Simulation summary

C18H19F2FeN6O3S2 (space group Cc)
functional: PBEsol+SOC
remark: another spin order may be lower
total spin moment: 1.00 μB per formula unit

sodium cobalt fluoride (Na₄Co₃F₁₂) (space group P-1)
functional: r2SCAN+U
total spin moment: 5.00 μB per formula unit

Be₉BO₉N (space group Pmm2)
functional: r²SCAN
total spin moment: 0.00 μB per formula unit

V-Fe-Pd compound VFe₂Pd₆ (space group Fmmm)
functional: GGA-PBEsol
remark: doubtful
total spin moment: 5.41 μB per formula unit

cesium platinum oxide (CsPtO₃) (space group P6₃/mmc)
functional: vdW-DF3-opt2
total spin moment: 0.00 μB per formula unit

manganese gold fluoride (MnAuF₃) (space group P1)
functional: r2SCAN+U
remark: the magnetic order is undecided
total spin moment: 0.27 μB per formula unit

NiAl₂GeO₆ (space group R3)
functional: r2SCAN+U
remark: the magnetic order is undecided
total spin moment: 2.0 μB per formula unit

rubidium gold sulfide (Rb₃AuS₂) (space group R-3c)
functional: r2SCAN+rVV10
total spin moment: 0.00 μB per formula unit

CsLuO2 (space group R3)
functional: r²SCAN
total spin moment: 0.00 μB per formula unit

yttrium manganese cobalt germanide (Y₂Mn₃CoGe₄) (space group P-4m2)
functional: GGA-PBEsol
remark: another spin order may be lower
total spin moment: 6.44 μB per formula unit

Co-Pd compound CoPd₃ (space group P6₃/mmc)
functional: TASK
total spin moment: 3.20 μB per formula unit

SrSnS3 (space group Pnma)
functional: r2SCAN+rVV10
total spin moment: 0.00 μB per formula unit